MnCu4ZnInGa [P4/mmm] by PBEsol -> E$_{form}$ 0.01 eV per atom
Hf2SnN MAX phase [P63/mmc] by r2SCAN -> shear modulus 84 GPa, elastic modulus (E) 216 GPa
Ta$_{8}$Nb$_{5}$ (100) [P$\bar{1}$, No. 2], 15.7 Å thick by HSE06 -> calculated band-gap energy 0.00 eV
Mg$_{4}$ZnS$_{5}$ [R3m, No. 160] by AK13 -> electron effective mass m* 0.45 m_e
Zn(NH$_{2}$)F [I2$_{1}$2$_{1}$2$_{1}$, No. 24] by r²SCAN+rVV10 -> ρ 3.35 g/cm³, formation energy with respect to competing phases 7 meV per atom, cohesive energy 3.48 eV per atom
CaZnH$_{4}$ [Cmcm, No. 63] by r2SCAN -> electric field gradient V$_{zz}$ at Ca 1.62 ×10²¹ V/m², asymmetry parameter η of the Ca EFG tensor 0.49, magnitude of the Ca quadrupole coupling constant 1.60 MHz, frequency of the uppermost Ca NQR line 0.335 MHz, electric field gradient V$_{zz}$ at Zn 3.40 ×10²¹ V/m², asymmetry parameter η of the Zn EFG tensor 0.92
Bi3AsS6 [P21/m] by HSE06+SOC -> intrinsic electrical conductivity divided by the relaxation time at 600 K 0.0012 ×10¹⁸ per Ω m s, intrinsic electrical conductivity divided by the relaxation time at 900 K 0.037 ×10¹⁸ per Ω m s
NiAgAl$_{2}$ [P4/mmm, No. 123] by r2SCAN -> ρλ product along the least favorable axis 10.9 ×10⁻¹⁶ Ω m²
Pt$_{14}$CuGa [Amm2, No. 38] by r2SCAN -> Drude plasma energy ħΩ_p 4.77 eV, Fermi-surface rms average of v$_{F}$ 3.19 ×10⁵ m/s, product of resistivity and mean free path 7.91 ×10⁻¹⁶ Ω m², ω$_{p}$,min 2.84 eV, Drude plasma energy (maximum over directions) 5.83 eV, product of resistivity and electron mean free path along the most favourable axis 5.56 ×10⁻¹⁶ Ω m²
La$_{3}$RuGe [Pm, No. 6] by r2SCAN -> ρ 6.90 g/cm³
C28H18N4O4S4 [P-1] by r²SCAN+rVV10 -> number of electrons in occupied 2p states per C atom 2.5, centre of gravity of the occupied C 2p states with respect to the top of the valence band -6.81 eV, number of electrons in occupied 1s states per H atom 0.6, centre of gravity of the occupied H 1s states with respect to the top of the valence band -7.45 eV, number of electrons in occupied 2p states per O atom 4.1, centre of gravity of the occupied O 2p states with respect to the top of the valence band -6.47 eV
TlCaAsI$_{6}$ [P312, No. 149] by r²SCAN+rVV10 -> electric field gradient V$_{zz}$ at As 0.169 ×10²¹ V/m², asymmetry parameter η of the As EFG tensor 0.00, magnitude of the As quadrupole coupling constant 1.27 MHz, frequency of the uppermost As NQR line 0.636 MHz, electric field gradient V$_{zz}$ at I 46.2 ×10²¹ V/m², asymmetry parameter η of the I EFG tensor 0.45